optB88-vdW predicts that TeO₃ (Pnnm, no. 58) has a volume of the unit cell of 204.3 Å³, a number of formula units Z of 4 and a volume per atom of 12.77 Å³.
DFT (r2SCAN) predicts that Pd₂Cd₃In₃ (Amm2, no. 38) has a unit-cell volume (16 atoms) of 332.7 Å³.